Crystal; Symmetry; Functional; Result
Ba6BiB3S12; P21/c; r²SCAN+D3; "volume of the conventional unit cell 2236 Å³; number of formula units Z 4; volume per atom 25.41 Å³"
HfBaS3; No. 167; PBEsol; conventional cell volume (hexagonal axes, 30 atoms) 717.4 Å³
Zn4Cd2Se3Te3; No. 156; r²SCAN; volume of the conventional unit cell (Z = 1) 331.7 Å³
HfLu2B6; No. 166; PET-OMAD-S (machine-learned potential); "unit cell volume (hexagonal axes) 278.4 Å³; number of formula units Z 3"
Zn4Hg6Se2TeS7; No. 6; PET-OMat-S (machine-learned potential); "cell volume 515.0 Å³; number of formula units Z 1"
ZnPd2Sc; No. 225; r²SCAN; "unit cell volume 252.0 Å³; number of formula units Z 4; volume per atom 15.75 Å³"
Al3Ti; No. 139; r²SCAN; "conventional cell volume (32 atoms) 499.2 Å³; volume per atom 15.60 Å³"
CSi9; No. 119; PW91; volume of the unit cell (Z = 2) 368.8 Å³
K6F4BrCl; No. 12; r²SCAN; "volume of the conventional unit cell 589.2 Å³; number of atoms in the cell 24"
TaGaO4; No. 65; LDA; "unit-cell volume 128.6 Å³; number of formula units Z 2"
HfNiS2; No. 156; PBEsol; volume of the unit cell (4 atoms) 65.16 Å³
AgInS2; P-4m2; r²SCAN; volume of the conventional unit cell (4 atoms) 98.22 Å³
Fr4K2I5Cl; P-3m1; PET-MAD-S 1.6 (machine-learned potential); "volume of the conventional unit cell (12 atoms) 629.7 Å³; volume per atom 52.47 Å³"
VInSe2; No. 187; PET-OMAD-S (machine-learned potential); "unit cell volume 83.29 Å³; number of atoms in the cell 4"
AgYSeS; No. 156; rMS-RPBEl; unit cell volume (12 atoms) 302.3 Å³
Ca5As3O12Cl; No. 173; r²SCAN; "unit cell volume 601.0 Å³; number of atoms in the cell 42"
La2SbSe; No. 166; PET-OMAD-S (machine-learned potential); "unit cell volume (hexagonal axes, 12 atoms) 367.8 Å³; volume per atom 30.65 Å³"
U2YPmP4; No. 10; r²SCAN; "unit cell volume 187.5 Å³; number of formula units Z 1; volume per atom 23.44 Å³"
Ru3MoY2; No. 166; r²SCAN; "cell volume (hexagonal axes, Z = 3) 327.4 Å³; volume per atom 18.19 Å³"
Ca6InSi2; Immm; r²SCAN; "unit-cell volume (Z = 4) 1072 Å³; volume per atom 29.79 Å³"
ordered Mg0.5Zn0.5O; No. 26; r²SCAN; "cell volume V (8 atoms) 94.59 Å³; volume per atom 11.82 Å³"
CdPbTeSe; P-6m2; rev-vdW-DF2; unit-cell volume (8 atoms) 308.1 Å³
Bi2Sb2F15; No. 1; HSEsol; "unit cell volume 627.8 Å³; number of formula units Z 2"
IrGa3; P42/mnm; PET-OMat-S (machine-learned potential); volume of the unit cell (16 atoms) 296.0 Å³